## Cd3O8Zn [No. 148]
MACE-MPA-0 (machine-learned potential) results
unit-cell volume (hexagonal axes): 440.3 Å³
number of formula units Z: 3

## Pd5Pt3Ru [No. 44]
PET-OMat-S (machine-learned potential) results
unit-cell volume: 273.5 Å³
number of formula units Z: 2

## BaCu2Mg2 [No. 139]
HSE06 results
unit-cell volume: 245.3 Å³
number of formula units Z: 2
volume per atom: 24.53 Å³

## InSc2 [No. 194]
r2SCAN results
unit-cell volume (6 atoms): 138.1 Å³

## I6KLi2Tl3 [No. 12]
r2SCAN+rVV10 results
unit-cell volume: 884.4 Å³
number of formula units Z: 2
volume per atom: 36.85 Å³

## AlLaO3 [No. 148]
SevenNet-0 (machine-learned potential) results
unit-cell volume (hexagonal axes): 382.1 Å³
number of formula units Z: 6

## Al3Hf3NiPdRh [No. 174]
r2SCAN results
unit-cell volume (9 atoms): 148.7 Å³

## N6Na3Np2Tc [No. 12]
r2SCAN results
unit-cell volume (24 atoms): 320.2 Å³
volume per atom: 13.34 Å³

## LuFClI [R3m]
r2SCAN+D3(BJ) results
unit-cell volume (hexagonal axes): 284.4 Å³
number of formula units Z: 3

## RhSnS4 [P2/m]
r2SCAN+rVV10 results
unit-cell volume (6 atoms): 120.3 Å³

## NiPdPt10 [No. 8]
EAM (force field) results
unit-cell volume (Z = 2): 355.0 Å³

## CuNiSc [No. 107]
PBEsol results
unit-cell volume (Z = 2): 83.84 Å³

## C2Fe5Mn5Si2 [No. 63]
PBE results
unit-cell volume: 576.8 Å³
number of atoms in the cell: 56

## O4SiZr [No. 166]
LDA results
unit-cell volume (hexagonal axes): 166.4 Å³
number of atoms in the cell: 18

## Mg2Ni9Th [No. 166]
r2SCAN results
unit-cell volume (hexagonal axes, 36 atoms): 478.4 Å³
volume per atom: 13.29 Å³

## RuPt5Ag4Cu4 [P1]
HSE06 results
unit-cell volume (14 atoms): 208.0 Å³

## Ni2RuW [No. 139]
MACE-MPA-0 (machine-learned potential) results
unit-cell volume (8 atoms): 101.8 Å³
volume per atom: 12.73 Å³

## I2Pt5S4 [No. 71]
rev-vdW-DF2 results
unit-cell volume: 488.4 Å³
number of atoms in the cell: 22

## In4Ga2P3Sb2As [Cm]
PBEsol results
unit-cell volume (24 atoms): 641.0 Å³

## rock-salt HLi
PET-OMat-S (machine-learned potential) results
unit-cell volume: 63.83 Å³
number of formula units Z: 4

## GdPaO4 [R-3m]
r2SCAN results
unit-cell volume (hexagonal axes): 238.9 Å³
number of atoms in the cell: 18
volume per atom: 13.27 Å³

## AlCu [No. 221]
PBEsol results
unit-cell volume: 25.80 Å³
number of formula units Z: 1
volume per atom: 12.90 Å³

## Cd2SeTe [No. 156]
r2SCAN+rVV10 results
unit-cell volume: 125.8 Å³
number of formula units Z: 1

## LaN5Th3 [No. 160]
r2SCAN results
unit-cell volume (hexagonal axes): 471.7 Å³
number of formula units Z: 3